First-principles data

When hexagonal Se4 Ta1 W1 [P-6m2, #187] is calculated with vdW-DF-cx, the conventional cell volume (Z = 1) is 124.9 Å³. When orthorhombic Ba3 O9 Sn1 Ti2 [Cmmm, #65] is calculated with DFT (r2SCAN), the cell volume is 396.9 Å³, the number of atoms in the cell is 30 and the volume per atom is 13.23 Å³.